First-principles data

1. rhombohedral In3Ga2Sb5 (space group R3m): PBEsol conventional cell volume (hexagonal axes) 965.9 Å³, number of formula units Z 3, volume per atom 32.20 Å³
2. cubic SrCe2O4 (space group Fd-3m): r²SCAN unit cell volume (56 atoms) 1060 Å³
3. orthorhombic ZnBeSe2 (space group Pna21): r2SCAN+rVV10 unit-cell volume 313.0 Å³, number of atoms in the cell 16
4. orthorhombic Cu6GeSi2S9 (space group Imm2): r²SCAN unit cell volume (36 atoms) 637.9 Å³
5. orthorhombic RuAsP (space group Pmn21): rev-vdW-DF2 cell volume V (Z = 2) 96.19 Å³
6. ZrGeSb (space group P4/nmm): r²SCAN cell volume V (Z = 2) 127.2 Å³
7. tetragonal Pb2HfTiO6 (space group P4/mmm): SevenNet-l3i5 (machine-learned potential) unit cell volume 135.0 Å³, number of formula units Z 1
8. orthorhombic ScGaN2 (space group Pmn21): LDA volume of the conventional unit cell 99.42 Å³, number of formula units Z 2
9. tetragonal K2CuAsS4 (space group I-4): HSE06 unit-cell volume 402.2 Å³, number of formula units Z 2, volume per atom 25.14 Å³
10. SrMo6S8 (space group R-3): PBEsol volume of the conventional unit cell (hexagonal axes) 822.3 Å³, number of formula units Z 3
11. orthorhombic Sc2TiN (space group Immm): r²SCAN conventional cell volume 135.9 Å³, number of formula units Z 2
12. KNa2Bi3F12 (space group P3): r²SCAN unit cell volume 246.4 Å³, number of formula units Z 1
13. orthorhombic FeAsCl (space group Pmn21): PBEsol unit cell volume (Z = 2) 94.17 Å³, volume per atom 15.69 Å³
14. tetragonal MgSnO2 (space group P4mm): rev-vdW-DF2 volume of the unit cell (4 atoms) 71.83 Å³
15. MgAgAs (space group P4/nmm): PBEsol unit-cell volume (6 atoms) 111.8 Å³
16. monoclinic YCH (space group C2/m): r²SCAN unit cell volume (Z = 4) 156.4 Å³
17. tetragonal CaPdGe3 (space group I4mm): r²SCAN unit cell volume (10 atoms) 198.1 Å³
18. orthorhombic ErCl3 (space group Fddd): r2SCAN+rVV10 unit cell volume 1893 Å³, number of formula units Z 16
19. NaBaCeSbO6 (space group F-43m): MACE-MPA-0 (machine-learned potential) volume of the unit cell (Z = 4) 609.4 Å³, volume per atom 15.23 Å³
20. orthorhombic SnSi (space group Pmma): LDA volume of the conventional unit cell 204.6 Å³, number of formula units Z 4, volume per atom 25.58 Å³
21. tetragonal PdScAlTe5 (space group P4/nmm): r2SCAN+rVV10 cell volume 420.8 Å³, number of formula units Z 2
22. hexagonal Sc4AuZnC2 (space group P-6m2): r²SCAN volume of the conventional unit cell 135.5 Å³, number of formula units Z 1, volume per atom 16.94 Å³
23. rhombohedral C7Si9 (space group R3m): PBEsol conventional cell volume (hexagonal axes) 529.9 Å³, number of atoms in the cell 48
24. KPt6TlB2 (space group P6/mmm): r2SCAN+rVV10 unit cell volume 153.6 Å³, number of formula units Z 1, volume per atom 15.36 Å³
25. L10 NiFe (space group P4/mmm): r²SCAN unit cell volume (2 atoms) 22.44 Å³
26. α-WSi2: PET-OMAD-S (machine-learned potential) volume of the unit cell 80.26 Å³, number of atoms in the cell 6
27. wurtzite GaAs: PBE+D3 volume of the unit cell (Z = 2) 93.97 Å³
28. cubic CuHf3N4 (space group Pm-3m): PBEsol volume of the unit cell (Z = 1) 88.23 Å³, volume per atom 11.03 Å³
29. Ge3Si7 (space group R3m): GFN1-xTB (tight binding) unit-cell volume (hexagonal axes, 30 atoms) 679.2 Å³, volume per atom 22.64 Å³
30. YAuGe (space group P63mc): revPBE+D3 cell volume V 120.5 Å³, number of formula units Z 2
31. rhombohedral TlHoTe2 (space group R-3m): r²SCAN cell volume V (hexagonal axes, Z = 3) 414.5 Å³
32. AlInN2 (space group P3m1): PBE+D3(BJ) cell volume 52.35 Å³, number of atoms in the cell 4